DFT results

At the hybrid DFT (HSE06) level, orthorhombic Sr<sub>3</sub>Mn<sub>2</sub>AmO<sub>8</sub> in Amm2 shows a calculated band gap in one spin channel of 4.35 eV. According to r2SCAN with HSE06's shift, amorphous Al<sub>0.77</sub>Ba<sub>0.15</sub>B<sub>0.08</sub>O<sub>0.788</sub>N<sub>0.424</sub> (remark: a learned potential made the glass) has a calculated optical band gap E<sub>g</sub> from the Tauc plot of 4.416 eV and a real part of the refractive index at 633 nm of 1.834. According to DFT (r2SCAN), K3TaO4 in I-42m has a m<sub>e</sub>* in the ab plane of 0.61 m_e and a c-axis electron effective mass of 0.58 m_e. At the DFT (r2SCAN) level, monoclinic KPrP<sub>4</sub>O<sub>12</sub> in C2/c shows a hole effective mass along the c axis of 2.3 m_e. At the r2SCAN+rVV10 level, tetragonal GaBi in P4/nmm shows a real relative permittivity (n² − k²) at 633 nm of -9.0 and an ε<sub>2</sub> at 633 nm of 27. At the EAM (force field) level, tetragonal Ag<sub>5</sub>Cu<sub>3</sub> in I4mm (-3% strain along the [100] axis, no transverse cell relaxation) shows an E<sub>strained</sub> − E<sub>unstrained</sub> of 7.664 meV atom⁻¹ and a σ (uniaxial, tension positive) of -5.648 GPa. At the DD-RSH-CAM level, neutral hydrogen in an interstitial position (H<sub>i</sub>) in trigonal CsHgAlF<sub>6</sub> in P312 (calculated in a cell of 27 atoms) (remark: doubtful) shows a calculated width of the largest electronic gap close to E<sub>F</sub> of 4.476 eV. At the r2SCAN + SOC level, tetragonal Hf<sub>3</sub>Fe<sub>2</sub>In in P4/mmm shows a Fe orbital moment for magnetization along the c axis of 0.049 μ_B and a Fe orbital magnetic moment (spin quantization axis along a) of 0.038 μ_B.